First-principles data

Task: estimate the SevenNet-0 (machine-learned potential) result for AsCs2P3Ru4 (Amm2, orthorhombic).
Answer: volume of the unit cell 473.5 Å³, number of formula units Z 2 and volume per atom 23.68 Å³

Task: estimate the AM05 result for rhombohedral germanium monotelluride.
Answer: volume of the unit cell (hexagonal axes) 158.2 Å³ and number of atoms in the cell 6

Q: What does PET-OMAD-S+D3(BJ) (machine-learned potential) give for alpha-beryllium dibromide?
A: The volume of the unit cell (12 atoms) is 292.5 Å³.

Q: What does r²SCANh give for AgB3S5 (P1)?
A: The volume of the unit cell (Z = 1) is 171.5 Å³.

Task: estimate the DFT (r2SCAN) result for CN3NbV3 (P3m1, trigonal).
Answer: volume of the unit cell 74.24 Å³ and number of atoms in the cell 8

Q: What does DFT (r2SCAN) give for FNa2S2V (P-3m1, trigonal)?
A: The volume of the unit cell (6 atoms) is 97.08 Å³.

Q: What does DFT (PBEsol) give for Al2O6PbZr (P4/mmm, tetragonal)?
A: The volume of the unit cell (10 atoms) is 101.0 Å³ and the volume per atom is 10.10 Å³.

Q: What does DFT (r2SCAN) give for Co2MnV (Fm-3m, cubic)?
A: The volume of the unit cell (16 atoms) is 189.8 Å³ and the volume per atom is 11.87 Å³.

Task: estimate the DFT (r2SCAN) result for Li2CdTl (F-43m).
Answer: volume of the unit cell 312.3 Å³ and number of atoms in the cell 16

Q: What does PET-OMAD-S+D3(BJ) (machine-learned potential) give for SSe2 (C2, monoclinic)?
A: The volume of the unit cell is 127.9 Å³ and the number of atoms in the cell is 6.

Task: estimate the r²SCAN+rVV10 result for NaAlTe2 (I4/mcm).
Answer: volume of the unit cell (16 atoms) 459.4 Å³

Q: What does TM give for Li2SnO3 (Cmmm)?
A: The volume of the unit cell (Z = 2) is 125.3 Å³.

Q: What does DFT (r2SCAN) give for Mo2N5W3 (Cm, monoclinic)?
A: The volume of the unit cell (20 atoms) is 203.2 Å³ and the volume per atom is 10.16 Å³.

Q: What does DFT (PBEsol) give for KYSe2 (C2/m) (remark: doubtful: it relaxed to a cell whose proportions differ from the given one's by over 8%)?
A: The volume of the unit cell (Z = 2) is 228.3 Å³.

Task: estimate the DFT (r2SCAN) result for AsC3Sc5 (C2/m, monoclinic).
Answer: volume of the unit cell (Z = 16) 2229 Å³

Task: estimate the mBEEF result for Ag3Pd5Sn4Zr4 (P-43m, cubic).
Answer: volume of the unit cell 291.2 Å³ and number of atoms in the cell 16

Task: estimate the DFT (r2SCAN) result for strontium tetraborate (Pmn2_1, orthorhombic).
Answer: volume of the unit cell (24 atoms) 201.1 Å³

Task: estimate the DFT (r2SCAN) result for Nb5Rh3 (P6_3/mcm, hexagonal).
Answer: volume of the unit cell 270.9 Å³, number of formula units Z 2 and volume per atom 16.93 Å³

Q: What does DFT (r2SCAN) give for scandium diboride (Fd-3m, cubic)?
A: The volume of the unit cell is 228.5 Å³ and the number of formula units Z is 8.

Task: estimate the DFT-LDA result for elemental iron (Im-3m, cubic).
Answer: volume of the unit cell (2 atoms) 20.83 Å³ and volume per atom 10.41 Å³

Task: estimate the DFT-LDA result for In3B2P2As3 (R3m).
Answer: volume of the unit cell (hexagonal axes, 30 atoms) 625.1 Å³

Task: estimate the hybrid DFT (HSE06) result for Sc5SeS4 (Immm).
Answer: volume of the unit cell 359.3 Å³ and number of formula units Z 2

Q: What does DFT (PBEsol) give for delta-niobium mononitride?
A: The volume of the unit cell (Z = 4) is 84.84 Å³.

Task: estimate the DFT-LDA result for C2SiZr (P6_3mc, hexagonal).
Answer: volume of the unit cell 103.6 Å³ and number of atoms in the cell 8